First-principles data

HgAs₂O₆ (P3̄1m, trigonal) by r2SCAN => highest phonon frequency ω_max 771 cm⁻¹, frequency of the highest longitudinal optical (LO) mode at the Γ point 751 cm⁻¹, mean phonon frequency 412 cm⁻¹, Debye temperature from the first moment of the phonon density of states 791 K, largest gap in the phonon spectrum 32 cm⁻¹, zero-point energy correction 76.7 meV/atom
Na6TlSb4 (C2/c) by r2SCAN+rVV10 => absorptance averaged over the solar spectrum in the opaque limit 57 %, VLT (10 nm film) 35 %, width of the hyperbolic region 0.00 eV, interband ε2 averaged over 800–2500 nm 16
Sr₂EuBiO₆ (P2₁/c, monoclinic) by r2SCAN => mass per unit volume 6.89 g/cc, ΔE vs. competing phases -35 meV/atom, atomisation energy per atom 4.97 eV per atom
MgZr₄Cu (P4/mmm, tetragonal) by HISS => average volume per atom 21.8 Å³/atom